{"compound": "ordered Sn0.2Si0.8", "space_group": "#12", "method": "OFR2", "theoretical band-gap energy [eV]": 0.28}
{"compound": "TcCo2Zn", "space_group": "I4/mmm", "method": "PBEsol", "G [GPa]": 87, "elastic modulus (E) [GPa]": 233}
{"compound": "C16H24Cl4CuN2", "space_group": "C2", "method": "r2SCAN+rVV10", "electron effective mass for density of states calculations [m0]": 11, "electron effective density of states (Nc) at 300 K [cm^-3]": 9e+20, "energy difference from the first conduction band to the next with the same spin [eV]": 2.42, "energy of the opposite-spin conduction band minimum above the CBM [eV]": 2.51, "mh* [m0]": 23, "effective hole mass for density of states calculations [m0]": 6.7}
{"compound": "Cd3BeO4", "space_group": "#31", "system": "conduction-band electrons", "method": "HSE06 with spin–orbit coupling", "Seebeck coefficient (1e+18 cm⁻³ doping, 900 K) [μV/K]": -464, "Seebeck coefficient (1e+19 cm⁻³ doping, 900 K) [μV/K]": -270, "Seebeck coefficient (1e+20 cm⁻³ doping, 900 K) [μV/K]": -107}
{"compound": "BaPtTe", "space_group": "#194", "method": "PBEsol", "min. optical phonon freq. at Γ (imag. as negative) [cm^-1]": 45.35}
{"compound": "B5Al3P5As3", "space_group": "P3m1", "method": "PET-OMAD-S (machine-learned potential)", "Voigt–Reuss–Hill shear modulus [GPa]": 64.11, "Hill-averaged Young's modulus [GPa]": 160.8, "elastic stiffness constant C11 [GPa]": 185.6, "elastic stiffness constant C12 [GPa]": 58.85, "elastic stiffness constant C13 [GPa]": 53.47, "elastic stiffness constant C33 [GPa]": 296.6}
{"compound": "amorphous In47Hf27Sn19W7 oxide", "method": "r2SCAN+rVV10", "remark": "a learned potential made the glass", "high-frequency dielectric constant ε∞": 4.32, "total static dielectric constant": 17.2}
{"compound": "In2Ga5As6Sb", "space_group": "Cm", "system": "neutral Ga interstitial, 42-atom cell, from the pure elements", "method": "MACE-MPA-0+D3(BJ) (machine-learned potential)", "defect formation enthalpy ΔHf [eV]": 1.45}